Simulation summary

We ran DFT-HSE06 on tetragonal Y2AgCu (space group P4/mmm) and found that its volume of the conventional unit cell is 91.51 Å³ and its number of atoms in the cell is 4.

When rhombohedral InGa6Sb7 (space group R3m) is calculated with RPBE, the volume of the conventional unit cell (hexagonal axes, Z = 3) is 1368 Å³ and the volume per atom is 32.58 Å³.

We ran DFT-HSE06 on orthorhombic Ta3VIr2 (space group Fmm2) and found that its unit cell volume (Z = 4) is 399.2 Å³ and its volume per atom is 16.63 Å³.

When hexagonal Np2Fe3Co (space group P63/mmc) is calculated with DFT-r2SCAN, the volume of the unit cell (12 atoms) is 189.0 Å³.